Calculated properties

When KAgAl2Br8 (P-3, #147) is calculated with r2SCAN+rVV10, the unit-cell volume is 368.4 Å³ and the number of atoms in the cell is 12. When Hg2Zn5Cd3S2Te8 (P1, #1) is calculated with r2SCAN, the cell volume (20 atoms) is 591.0 Å³. When LiLa2Al3 (R-3m, #166) is calculated with r2SCAN, the conventional cell volume (hexagonal axes, 18 atoms) is 408.2 Å³ and the volume per atom is 22.68 Å³. When CsCl-type CoHf is calculated with PBEsol, the volume of the unit cell (2 atoms) is 30.16 Å³ and the volume per atom is 15.08 Å³. We ran PET-OMat-S (machine-learned potential) on TaCuGa2 (P4/mmm) and found that its conventional cell volume (4 atoms) is 59.93 Å³. When Te (Pm-3m) is calculated with PET-OMAD-S (machine-learned potential), the cell volume (1 atom) is 31.12 Å³. When CsK2P (Fm-3m) is calculated with AM05, the unit cell volume (Z = 4) is 536.8 Å³. We ran r2SCAN+rVV10 on Y4AgZn3 (R-3m, #166) and found that its conventional cell volume (hexagonal axes, Z = 3) is 543.4 Å³. When TaSeS (Pnma, #62) is calculated with r2SCAN+rVV10, the cell volume is 253.1 Å³ and the number of formula units Z is 4. When La2MoO6 (I4_1/acd, #142) is calculated with r2SCAN, the volume of the unit cell (Z = 8) is 1081 Å³. We ran r2SCAN on Cu2InAlO4 (P2/m, #10) and found that its cell volume V (8 atoms) is 94.19 Å³. We ran r2SCAN+D3(BJ) on BaPt2As (Fddd, #70) and found that its volume of the conventional unit cell (Z = 8) is 875.5 Å³ and its volume per atom is 27.36 Å³. We ran LAK on LaHg2 (P6/mmm, #191) and found that its cell volume is 87.39 Å³, its number of atoms in the cell is 3 and its volume per atom is 29.13 Å³. When Hg4ZnS5 (R3m, #160) is calculated with r2SCAN+rVV10, the volume of the conventional unit cell (hexagonal axes) is 732.6 Å³ and the number of atoms in the cell is 30. We ran r2SCAN on Ta13Sn2C12 (R-3m, #166) and found that its unit cell volume (hexagonal axes, Z = 3) is 1022 Å³. We ran PBEsol on chalcopyrite lithium indium ditelluride (I-42d, #122) and found that its conventional cell volume (16 atoms) is 524.8 Å³. We ran PBE on Cr4CN3 (P-6m2, #187) and found that its unit cell volume is 64.72 Å³ and its number of atoms in the cell is 8. We ran r2SCAN on CaCuAl4Ge2 (R-3m, #166) and found that its conventional cell volume (hexagonal axes) is 462.1 Å³ and its number of formula units Z is 3. When Si2GeO6 (C222) is calculated with MACE-MPA-0+D3(BJ) (machine-learned potential), the unit cell volume (18 atoms) is 263.6 Å³. We ran revTPSS on FeCo2 (Immm, #71) and found that its volume of the unit cell is 64.50 Å³, its number of formula units Z is 2 and its volume per atom is 10.75 Å³. When zirconium titanate (I-4m2, #119) is calculated with SevenNet-l3i5 (machine-learned potential), the unit cell volume (12 atoms) is 159.8 Å³ and the volume per atom is 13.31 Å³. When CuAg3O2 (R-3m, #166) is calculated with PET-OMAD-S (machine-learned potential), the unit cell volume (hexagonal axes, 18 atoms) is 290.2 Å³. When H4GeNCl3 (R3, #146) is calculated with MACE-MPA-0+D3(BJ) (machine-learned potential), the unit-cell volume (hexagonal axes) is 485.0 Å³ and the number of atoms in the cell is 27. When MgHgSnSiP4 (I-4, #82) is calculated with r2SCANh, the unit-cell volume (16 atoms) is 365.9 Å³.